Computed values

## triclinic NbSn$_3$Hf$_{12}$O$_{32}$ [P1]
DFT (r2SCAN) results
remark: the magnetic order is undecided
magnetic moment per formula unit: 1.00 μB

## orthorhombic MoTa$_2$BSb [Cmcm]
r2SCAN+rVV10 results
net magnetic moment: 0.00 μB per formula unit

## rhombohedral MnW$_3$Ta$_2$ [R$\bar{3}$m]
DFT (r2SCAN) results
remark: another spin order may be lower
net magnetic moment: 2.69 μB/formula unit

## orthorhombic PtNi$_2$CuO$_5$ [Cmmm]
r2SCAN+U results
remark: the magnetic order is undecided
net moment per formula unit: 0.1 μB

## orthorhombic DySBr [Pmmn]
r2SCAN+D3(BJ) results
remark: other calculations of this phase find no net moment
total magnetic moment: 5.00 μB/formula unit

## hexagonal InGd$_2$ [P6$_3$/mmc]
DFT (r2SCAN) results
remark: the magnetic order is undecided
net moment m per formula unit: 15.3 μB

## tetragonal TiMgNaRbO$_4$ [I$\bar{4}$]
DFT-PBEsol results
total magnetic moment: 0.00 μB per formula unit

## monoclinic yttrium nickelate [C2/m]
r2SCAN+U results
net magnetic moment: 1.0 μB/formula unit

## monoclinic Sn$_3$PtSr$_3$ [C2/m]
DFT (r2SCAN) results
total spin moment per formula unit: 0.00 μB

## NaRhF₆ [R3̄, No. 148]
rMS-RPBEl results
remark: doubtful: it relaxed to a cell whose proportions differ from the given one's by over 8%; other calculations of this phase find no net moment
total spin moment: 2.0 μB/formula unit

## MnSe [P63/mmc]
DFT-PBEsol results
remark: not the ground state
net moment per formula unit: 4.28 μB

## K2MnPt9Si5 [C2]
DFT-PBEsol results
total magnetic moment: 0.00 μB per formula unit

## VSe [Cmcm]
PBEsol+SOC results
net magnetic moment: 0.00 μB/formula unit

## tetragonal VAuCu$_2$Se$_4$ [P$\bar{4}$2m]
DFT (r2SCAN) results
total magnetic moment: 0.00 μB per formula unit

## AgBiCu23As7S32 [Cm]
r2SCANh results
magnetic moment per formula unit: 0.00 μB

## tetragonal VCu$_2$Se$_4$ [P$\bar{4}$2m]
r2SCAN+rVV10 results
total magnetic moment per formula unit: 0.00 μB

## tetragonal RuScN [P4$_2$/mmc]
DFT (r2SCAN) results
magnetic moment: 0.00 μB per formula unit

## hexagonal ZrHf$_2$B$_6$ [P6/mmm]
DFT (r2SCAN) results
net magnetic moment: 0.00 μB/formula unit

## Cu2MgO3 [Pmmn]
r2SCAN+U+rVV10 results
magnetic moment: 0.00 μB/formula unit

## orthorhombic Fe$_2$ReSi$_3$ [Cmmm]
PBEsol+SOC results
remark: another spin order may be lower
magnetic moment: 3.28 μB/formula unit

## monoclinic Al$_2$Nb$_5$TiZr$_4$ [Pm]
DFT (r2SCAN) results
total magnetic moment: 0.00 μB per formula unit

## trigonal Ti$_2$NiTlS$_6$ [P$\bar{3}$1m]
DFT (r2SCAN) results
remark: the magnetic order is undecided
net moment m per formula unit: 1.0 μB

## NiAs-type chromium monoantimonide
DFT-PBEsol results
remark: other calculations of this phase find no net moment
total spin moment: 2.59 μB per formula unit

## MnOsSn [P63/mmc]
DFT (LDA) results
remark: another spin order may be lower
magnetic moment per formula unit: 2.84 μB